Simulation summary

Crystal & Symmetry & Method & Result \\
\hline
La$_3$Rh$_8$Sn & R3m, rhombohedral & r²SCAN & Fermi-level DOS including spin-orbit effects 0.72 per eV per atom \\
fluorite PaO$_2$ & - & r²SCAN & Fermi-level DOS including spin-orbit effects 0.87 per eV per atom \\
CePd2Sn2 & P21/m & r²SCAN & Fermi-level DOS including spin-orbit effects 0.57 per eV per atom \\
Na$_2$AcPaSe$_4$ & P2/m, monoclinic & r2SCAN+rVV10 & Fermi-level DOS including spin-orbit effects 0.42 per eV per atom \\
LiTh$_2$Si$_2$ & P4/mbm, tetragonal & r²SCAN & Fermi-level DOS including spin-orbit effects 0.21 per eV per atom \\
Ti5Ir4Pt & P4/mmm & r²SCAN & Fermi-level DOS including spin-orbit effects 0.81 per eV per atom; E$_{coh}$ with spin-orbit coupling 6.33 eV atom⁻¹ \\
Sn$_2$Sb & I4/mmm, tetragonal & r2SCAN+rVV10 & Fermi-level DOS including spin-orbit effects 0.47 per eV per atom \\
PaPuGa$_6$ & P$\bar{6}$m2, hexagonal & r²SCAN & Fermi-level DOS including spin-orbit effects 0.83 per eV per atom \\
TaRuTe$_4$ & Pmn2$_1$, orthorhombic & r2SCAN+rVV10 & Fermi-level DOS including spin-orbit effects 0.41 per eV per atom \\
FeSbAs & P2$_1$/c, monoclinic & r²SCAN & Fermi-level DOS including spin-orbit effects 0.16 per eV per atom \\
Ta$_4$Nb$_2$Sn$_3$C$_3$ & C2/c, monoclinic & r²SCAN & Fermi-level DOS including spin-orbit effects 0.36 per eV per atom \\
Cu$_5$AuGe$_2$ & I4/mmm, tetragonal & r²SCAN & Fermi-level DOS including spin-orbit effects 0.31 per eV per atom \\